{"compound": "InCu₂Sm₂", "space_group": "P4/mbm", "method": "r2SCAN", "states at Fermi level [per eV per atom]": 0.71, "unenhanced Sommerfeld coefficient [mJ/(mol K²)]": 8.30, "density [g/cm³]": 8.19}
{"compound": "Rh₄Sm₅", "space_group": "Pnma", "method": "r2SCAN", "states at Fermi level [per eV per atom]": 0.42, "unenhanced Sommerfeld coefficient [mJ/(mol K²)]": 9.00, "density [g/cm³]": 9.34}
{"compound": "amorphous W56N39Zr5", "method": "r2SCAN", "remark": "a learned potential made the glass", "states at Fermi level [per eV per atom]": 0.38, "bare Sommerfeld coefficient [×10⁻⁴ k_B/K per atom]": 1.09}
{"compound": "amorphous Ni₄₄Au₃₁B₁₈P₇", "method": "r2SCAN", "remark": "a learned potential made the glass", "states at Fermi level [per eV per atom]": 0.41, "bare Sommerfeld coefficient [×10⁻⁴ k_B/K per atom]": 1.17}
{"compound": "PaCe₆O₁₂", "space_group": "R3̄", "method": "r2SCAN+U", "states at Fermi level [per eV per atom]": 0.96, "unenhanced Sommerfeld coefficient [mJ/(mol K²)]": 43.1, "density [g/cm³]": 6.92, "states at Fermi level with spin-orbit coupling [per eV per atom]": 0.96}
{"compound": "amorphous Al₅₀Ti₅₀", "method": "r2SCAN", "remark": "a learned potential made the glass; some cells are partly ordered", "states at Fermi level [per eV per atom]": 0.78, "bare Sommerfeld coefficient [×10⁻⁴ k_B/K per atom]": 2.2}
{"compound": "amorphous W₇₀B₁₈Nb₁₂", "method": "r2SCAN", "remark": "a learned potential made the glass", "states at Fermi level [per eV per atom]": 0.55, "bare Sommerfeld coefficient [×10⁻⁴ k_B/K per atom]": 1.6}
{"compound": "amorphous Ti₄₉B₃₁Ta₂₀", "method": "r2SCAN", "remark": "a learned potential made the glass", "states at Fermi level [per eV per atom]": 0.74, "bare Sommerfeld coefficient [×10⁻⁴ k_B/K per atom]": 2.0}
{"compound": "hcp Sm", "space_group": "P6₃/mmc", "method": "r2SCAN", "states at Fermi level [per eV per atom]": 1.20, "unenhanced Sommerfeld coefficient [mJ/(mol K²)]": 2.82, "density [g/cm³]": 7.18, "net moment without 4f moments [μB per formula unit]": 0.00, "measured": "density 7.353 g/cm³ (β, hcp, 723 K, phase stabilised by impurities); Sm (α, R-3m): Sommerfeld coefficient 8.1 mJ/(mol K²)"}
{"compound": "amorphous Ca59Zr20Mg16P5", "method": "r2SCAN", "remark": "a learned potential made the glass; the alloy has partly unmixed", "states at Fermi level [per eV per atom]": 0.99, "bare Sommerfeld coefficient [×10⁻⁴ k_B/K per atom]": 2.8}
{"compound": "amorphous Mo50Si32Ta18", "method": "r2SCAN", "remark": "a learned potential made the glass", "states at Fermi level [per eV per atom]": 0.57, "bare Sommerfeld coefficient [×10⁻⁴ k_B/K per atom]": 1.6}
{"compound": "Mn₁₂Dy", "space_group": "I4̄m2", "method": "r2SCAN", "states at Fermi level [per eV per atom]": 0.36, "unenhanced Sommerfeld coefficient [mJ/(mol K²)]": 10.9, "density [g/cm³]": 6.61, "net moment without 4f moments [μB per formula unit]": 0.00}